Computed values

r2SCAN+D4 run on Ta2Se (P4/nmm, tetragonal) finished: unit-cell volume = 114.5 Å³, number of formula units Z = 2
PET-OMat-S+D3(BJ) (machine-learned potential) run on COTe (R3m, rhombohedral) finished: unit-cell volume (hexagonal axes) = 238.4 Å³, number of formula units Z = 3
PBEsol run on Fr3OI (P6_3/mmc, hexagonal) finished: unit-cell volume (10 atoms) = 411.9 Å³
revPBE run on TaGe (F-43m) finished: unit-cell volume (Z = 4) = 203.7 Å³, volume per atom = 25.46 Å³
PBE run on Sn2Al (I4/mmm) finished: unit-cell volume = 145.4 Å³, number of formula units Z = 2
LAK run on Ti2IrSi2 (Immm, orthorhombic) finished: unit-cell volume = 149.5 Å³, number of atoms in the cell = 10
revPBE run on CrMoN2 (P-3m1, trigonal) finished: unit-cell volume = 37.02 Å³, number of formula units Z = 1
HSE06 run on Pd3Cu2Sb (P2/m, monoclinic) finished: unit-cell volume (6 atoms) = 89.40 Å³
PET-OMat-S (machine-learned potential) run on MoRuNi (P2_1/m, monoclinic) finished: unit-cell volume (6 atoms) = 80.47 Å³
BEEF-vdW run on MoNb2Ru3 (P4/mmm) finished: unit-cell volume = 94.32 Å³, number of atoms in the cell = 6
r2SCAN+rVV10 run on BiGa2Se4 (P4/nnc, tetragonal) finished: unit-cell volume = 754.0 Å³, number of formula units Z = 4
r2SCAN run on CaZn2Ga2N4 (Cm, monoclinic) finished: unit-cell volume = 219.3 Å³, number of formula units Z = 2
PBEsol run on Au5Zn4Si (P4/mmm, tetragonal) finished: unit-cell volume = 155.3 Å³, number of formula units Z = 1
r2SCAN+rVV10 run on Sc3Cu2Ag (P4/mmm, tetragonal) finished: unit-cell volume = 106.3 Å³, number of formula units Z = 1
EAM (force field) run on Ta5W (Cmmm, orthorhombic) finished: unit-cell volume = 210.9 Å³, number of atoms in the cell = 12
LDA run on Pb2ZrTiO6 (Pmm2) finished: unit-cell volume = 131.7 Å³, number of atoms in the cell = 10